## orthorhombic Ba2O10PbSSi2 (space group Pnma)
DFT-HSE06 results
calculated least direct gap: 5.71 eV
calculated band gap with spin-orbit coupling: 5.02 eV
calculated least direct gap with spin-orbit coupling: 5.43 eV

## CdLu2S4 thiospinel, 300 K
DFT-r2SCAN results
frequency below which heat is carried (50%): 28 cm-1
frequency below which heat is carried (90%): 85 cm-1

## orthorhombic P4PtSr3 (space group Immm)
DFT-r2SCAN results
mean interband ε2 from 800 to 2500 nm: 3.3

## bismuth niobate (010) covered by hexagonal gallium nitride (11-20)
r²SCAN+rVV10 with HSE06 band edges results
valence offset (film less substrate): 1.52 eV

## orthorhombic AsSc5Se4 (space group Immm)
DFT-r2SCAN results
field gradient Vzz (As): 1.96 ×10²¹ V/m²
field gradient's asymmetry (As): 0.24
quadrupole coupling size (As): 14.7 MHz
highest NQR line (As): 7.43 MHz

## monoclinic SbSe3Y (space group P2_1/m)
HSE06 with spin–orbit coupling results
undoped Seebeck coefficient with scattering by density of states (600 K): -192 μV/K
undoped Seebeck coefficient with scattering by density of states (900 K): -235 μV/K

## LiMgAsO4 (space group Pnma), (010) surface
band alignment in G0W0 (on r²SCAN's bands) results
remark: about 0.9 eV less on a face of like energy
surface ionisation energy by G0W0 at the most stable face: 9.28 eV
surface electron affinity by G0W0: 1.96 eV

## orthorhombic PdRhY2 (space group Pmc2_1)
DFT-r2SCAN results
colour CIELAB (L*): 76
colour CIELAB (a*): 1
colour CIELAB (b*): 1
colour CIELAB (C*): 1